[r2SCAN+rVV10] NaMg₂(SO₃)₂(OH)·H₂O [P1̄]: incompressibility K = 45.0 GPa
[r2SCAN+rVV10] Y₃CuTe₂ [C2/m]: reflectance at 450 nm = 32 %, reflectance at 550 nm = 25 %, reflectance at 633 nm = 27 %, reflectance at 650 nm = 27 %